Simulation summary

With PBEsol, we obtain for HfFeIr2CoNiGa2 (I212121) (remark: another spin order may be lower) a net magnetic moment of 3.24 μB/formula unit.

Calculations on CaZrFe4 (F-43m) with rev-vdW-DF2 (remark: another spin order may be lower) yield a net magnetic moment of 5.32 μB/formula unit.

Calculations on C7H7Cl2CuN7 (P-1) with r2SCAN+rVV10 yield a net magnetic moment of 1.00 μB/formula unit.

Calculations on V<sub>3</sub>Cr<sub>2</sub>C<sub>2</sub>N<sub>3</sub> (No. 160) with r2SCAN (remark: doubtful; another spin order may be lower) yield a net magnetic moment of 4.27 μB/formula unit.

With r2SCAN+rVV10, we obtain for AsSI (arsenic sulfoiodide) (No. 12) a net magnetic moment of 0.00 μB/formula unit.

With r2SCAN+U, we obtain for Sr2FeNbO6 (P21/c) a net magnetic moment of 0.00 μB/formula unit.

With LDA, we obtain for Fe<sub>9</sub>AlZn<sub>2</sub> intermetallic (No. 164) (remark: another spin order may be lower) a net magnetic moment of 20.35 μB/formula unit.

With PBE, we obtain for KSi2O3N (Ama2) a net magnetic moment of 0.00 μB/formula unit.

Calculations on the aluminum vanadium oxide Al<sub>2</sub>VO<sub>4</sub> (No. 74) with HSE06 yield a net magnetic moment of 0.00 μB/formula unit.

With r2SCAN+rVV10, we obtain for the bismuth indium niobium telluride BiInNbTe<sub>5</sub> (No. 1) (remark: the magnetic order is undecided) a net magnetic moment of 0.91 μB/formula unit.

With r2SCAN+rVV10, we obtain for the cesium titanium sulfide Cs<sub>2</sub>TiS<sub>6</sub> (No. 15) a net magnetic moment of 0.00 μB/formula unit.

Calculations on the vanadium nickel germanide V<sub>6</sub>NiGe (No. 200) with PBEsol (remark: the magnetic order is undecided) yield a net magnetic moment of 1.4 μB/formula unit.

Calculations on LuVPO (Pmma) with r2SCAN yield a net magnetic moment of 0.00 μB/formula unit.

Calculations on Sc<sub>6</sub>PdIn<sub>3</sub> intermetallic (No. 11) with r2SCAN yield a net magnetic moment of 0.00 μB/formula unit.

Calculations on the iron oxide Fe<sub>11</sub>O<sub>12</sub> (No. 2) with r2SCAN+U yield a net magnetic moment of 0.00 μB/formula unit.

Calculations on Y2TiIrSi2 (P-4m2) with OFR2 (remark: another spin order may be lower) yield a net magnetic moment of 1.19 μB/formula unit.

Calculations on MgAlCrO<sub>4</sub> spinel (No. 74) with r2SCAN+U yield a net magnetic moment of 0.00 μB/formula unit.

Calculations on WV<sub>3</sub>Se<sub>7</sub>Te (No. 156) with PBE+D3(BJ) (remark: another spin order may be lower) yield a net magnetic moment of 2.58 μB/formula unit.

With r2SCAN+U, we obtain for sarcopside-type iron(II) phosphate (remark: the magnetic order is undecided) a net magnetic moment of 4.00 μB/formula unit.

With PBE, we obtain for Y2MgGa2 (P4/mbm) a net magnetic moment of 0.00 μB/formula unit.

Calculations on NaCd<sub>2</sub>SbTe (No. 164) with r2SCAN yield a net magnetic moment of 0.00 μB/formula unit.

Calculations on V<sub>3</sub>(O<sub>2</sub>)F<sub>13</sub> (No. 11) with r2SCAN+U+rVV10 yield a net magnetic moment of 0.00 μB/formula unit.

With r2SCAN+U, we obtain for the cesium nickel vanadium oxide Cs<sub>4</sub>NiVO<sub>6</sub> (No. 2) (remark: the magnetic order is undecided) a net magnetic moment of 1.00 μB/formula unit.

With r2SCAN, we obtain for Y<sub>2</sub>Pt<sub>3</sub>Al intermetallic (No. 71) a net magnetic moment of 0.00 μB/formula unit.

With r2SCAN, we obtain for CoNiAg intermetallic (No. 107) (remark: another spin order may be lower) a net magnetic moment of 2.54 μB/formula unit.

With r2SCAN, we obtain for monoclinic Au2ScRuO6 (P2/m, no. 10) a net magnetic moment of 0.00 μB/formula unit.

Calculations on TbCd<sub>2</sub>Sn intermetallic (No. 123) with r2SCAN+rVV10 (remark: 4f moments left out) yield a net magnetic moment of 0.00 μB/formula unit.

Calculations on the cesium strontium fluoride Cs<sub>2</sub>SrF<sub>4</sub> (No. 139) with r2SCAN+rVV10 yield a net magnetic moment of 0.00 μB/formula unit.

Calculations on BaFe2N2 (I4/mmm) with r2SCAN yield a net magnetic moment of 0.00 μB/formula unit.

With PBEsol, we obtain for the iridium silicide Ir<sub>3</sub>Si<sub>2</sub> (No. 164) a net magnetic moment of 0.00 μB/formula unit.

Calculations on BaHgGe<sub>2</sub>O<sub>6</sub> (No. 86) with r2SCAN yield a net magnetic moment of 0.00 μB/formula unit.

Calculations on Fe<sub>7</sub>Co<sub>5</sub>PtNi intermetallic (No. 99) with PBEsol+SOC (remark: another spin order may be lower) yield a net magnetic moment of 29.37 μB/formula unit.